r2SCAN predicts that YPt2ZnAl (I-4m2) has a mean Bader charge (Y) of 1.87 e, a mean Bader charge (Pt) of -2.05 e, a mean Bader charge (Zn) of 0.30 e and a mean Bader charge (Al) of 1.93 e.
r2SCAN gives Ca4CrN4 (Pnma) a mean Bader charge (Ca) of 1.45 e, a mean Bader charge (Cr) of 1.10 e and a mean Bader charge (N) of -1.72 e.
r2SCAN predicts that Nb2CrFe (P4/mmm) has a mean Bader charge (Nb) of 0.56 e, a mean Bader charge (Cr) of -0.31 e and a mean Bader charge (Fe) of -0.82 e.
r2SCAN+rVV10 predicts that Ba4Bi2S (C2/m) has a mean Bader charge (Ba) of 1.26 e, a mean Bader charge (Bi) of -1.77 e and a mean Bader charge (S) of -1.50 e.
r2SCAN+rVV10 gives Tl3InS3 (P21/m) a mean Bader charge (Tl) of 0.52 e, a mean Bader charge (In) of 1.43 e and a mean Bader charge (S) of -1.00 e.
r2SCAN+U predicts that AgMnInCl6 (P42nm) has a mean Bader charge (Ag) of 0.65 e, a mean Bader charge (Mn) of 1.48 e, a mean Bader charge (In) of 1.76 e and a mean Bader charge (Cl) of -0.65 e.
r2SCAN gives Sr3Pd4P4 (Pmmm) a mean Bader charge (Sr) of 1.42 e, a mean Bader charge (Pd) of -0.38 e and a mean Bader charge (P) of -0.69 e.
r2SCAN predicts that BaPdPtGa5 (Imm2) has a mean Bader charge (Ba) of 1.26 e, a mean Bader charge (Pd) of -0.98 e, a mean Bader charge (Pt) of -1.41 e and a mean Bader charge (Ga) of 0.23 e.
r2SCAN+rVV10 predicts that FrSnS3 (P-1) has a mean Bader charge (Fr) of 0.84 e, a mean Bader charge (Sn) of 1.63 e and a mean Bader charge (S) of -0.82 e.
r2SCAN predicts that Mg5Pt4Zn4 (I4/m) has a mean Bader charge (Mg) of 1.58 e, a mean Bader charge (Pt) of -2.22 e and a mean Bader charge (Zn) of 0.24 e.
r2SCAN predicts that La2Rh3PdGe4 (P-4m2) has a mean Bader charge (La) of 1.60 e, a mean Bader charge (Rh) of -0.85 e, a mean Bader charge (Pd) of -0.57 e and a mean Bader charge (Ge) of -0.02 e.
r2SCAN+rVV10 predicts that C12H8O4Pb (C2/c) has a mean Bader charge (Pb) of 1.45 e, a mean Bader charge (H) of 0.08 e, a mean Bader charge (C) of 0.24 e and a mean Bader charge (O) of -1.25 e.